First-principles data

Crystal  Symmetry  Theory  Volume [Å³ per atom]
DyAuTl2  I4/mmm  DFT (r2SCAN)  24.1
Ba3NiO4  #148  r2SCAN+U  18.5